Formula & Symmetry & Functional & Remark & Result \\
\hline
Sr2ScBiO6 & P4/mmm & vdW-DF2 & - & unit cell volume (Z = 1) 156.9 Å³; volume per atom 15.69 Å³ \\
MgAlGaTe4 & C2 & MACE-MPA-0+D3(BJ) (machine-learned potential) & - & cell volume V 445.6 Å³; number of atoms in the cell 14 \\
Hf3CuZn3 & Imm2 & DFT (r2SCAN) & - & unit cell volume 240.4 Å³; number of atoms in the cell 14 \\
Cl$_5$KTl$_4$ & Immm, No. 71 & r2SCAN+rVV10 & - & conventional cell volume (20 atoms) 636.2 Å³ \\
MgMn$_2$O$_6$Zn & R3, No. 146 & r2SCAN+U & - & unit cell volume (hexagonal axes) 291.9 Å³; number of atoms in the cell 30 \\
Ge$_3$O$_6$Sn & R3, No. 146 & r2SCAN+rVV10 & - & cell volume V (hexagonal axes) 426.4 Å³; number of formula units Z 3 \\
Cu$_7$LuO$_{12}$ & Im$\bar{3}$, No. 204 & SG4 & - & unit cell volume 375.7 Å³; number of formula units Z 2; volume per atom 9.392 Å³ \\
CuLiPt$_2$ & R3m, No. 160 & DFT (r2SCAN) & - & unit-cell volume (hexagonal axes, Z = 3) 163.9 Å³; volume per atom 13.66 Å³ \\
BPS$_6$Sc$_2$ & P$\bar{3}$, No. 147 & r2SCAN+rVV10 & - & cell volume 401.0 Å³; number of atoms in the cell 20; volume per atom 20.05 Å³ \\
F$_6$Ni$_3$O$_6$Sb$_4$ & I$\bar{4}$3m, No. 217 & DFT (r2SCAN) & - & volume of the unit cell (38 atoms) 529.0 Å³ \\
Si$_4$Ti$_2$VZr & Pmm2, No. 25 & DFT (PBEsol) & - & unit cell volume (Z = 1) 119.9 Å³ \\
rock-salt NV & Fm$\bar{3}$m, No. 225 & DFT (PBEsol) & - & conventional cell volume (Z = 4) 67.72 Å³; volume per atom 8.464 Å³ \\
hcp Cu & - & DFT (LDA) & - & volume of the conventional unit cell 21.89 Å³; number of atoms in the cell 2 \\
AlInMgS$_4$ & I$\bar{4}$, No. 82 & DFT (r2SCAN) & - & unit cell volume (Z = 2) 330.1 Å³ \\
chalcopyrite CuGaS$_2$ & - & DFT (PBEsol) & - & unit cell volume (16 atoms) 292.6 Å³; volume per atom 18.29 Å³ \\
In$_4$Mn$_4$Nb$_3$Ta$_5$ & I4mm, No. 107 & DFT (LDA) & - & cell volume (32 atoms) 515.8 Å³; volume per atom 16.12 Å³ \\
Al$_3$InN$_3$P & P3m1, No. 156 & hybrid DFT (HSE06) & - & unit cell volume 110.7 Å³; number of formula units Z 1 \\
Ni4Be2H & P4/mmm & DFT (PBEsol) & - & volume of the unit cell 57.19 Å³; number of formula units Z 1 \\
P$_2$Pd$_8$Sn & C2/m, No. 12 & DFT (r2SCAN) & - & unit cell volume 337.0 Å³; number of atoms in the cell 22; volume per atom 15.32 Å³ \\
PtS$_2$ & P$\bar{3}$m1, No. 164 & PET-OMat-S+D3(BJ) (machine-learned potential) & - & cell volume V 51.74 Å³; number of formula units Z 1 \\
AsGaP$_2$Sb$_2$ & Imm2, No. 44 & DFT (PBEsol) & - & unit cell volume 250.3 Å³; number of atoms in the cell 12 \\
C$_4$H$_6$N$_2$O$_2$Ge & Pmmn, No. 59 & SevenNet-l3i5+D3(BJ) (machine-learned potential) & - & unit cell volume (Z = 2) 338.1 Å³; volume per atom 11.27 Å³ \\
Ag$_4$CaMgSe$_8$ & I$\bar{4}$, No. 82 & TM & - & unit cell volume (28 atoms) 633.7 Å³ \\
CsCu$_2$I$_3$ & Cmcm, No. 63 & DFT (r2SCAN) & - & cell volume (Z = 4) 862.8 Å³ \\
BiS$_2$ & C2/m, No. 12 & DFT (PBE) & - & cell volume V 613.5 Å³; number of formula units Z 8 \\
CGaTa$_2$ MAX phase & P6$_3$/mmc, No. 194 & DFT (PBE) & - & conventional cell volume (Z = 2) 115.5 Å³ \\
B$_2$BeO$_4$ & I$\bar{4}$, No. 82 & r2SCANh & - & unit cell volume 96.04 Å³; number of atoms in the cell 14 \\
MgMn$_5$Se$_6$ & P$\bar{6}$2m, No. 189 & hybrid DFT (HSE06) & - & unit cell volume (Z = 1) 296.4 Å³ \\
chalcopyrite MgN$_2$Si & - & DFT (r2SCAN) & - & unit cell volume (16 atoms) 169.0 Å³; volume per atom 10.56 Å³ \\
LiBeP & R-3m & r2SCAN+rVV10 & - & unit-cell volume (hexagonal axes) 239.6 Å³; number of formula units Z 6 \\
Ir$_2$ScY$_2$ & P4/mbm, No. 127 & DFT (r2SCAN) & - & conventional cell volume 216.5 Å³; number of formula units Z 2 \\
NSbTe & P2$_1$/c, No. 14 & sX-LDA & doubtful: the cell isn't fully relaxed & conventional cell volume 394.0 Å³; number of formula units Z 4 \\